DFT results

Compound, Functional, Share of the interaction beyond pairs [%]
(HF)(H2S)(HOCl) as modeled, counterpoise-corrected MP2/CBS with CCSD(T) correction for pairs, 17.0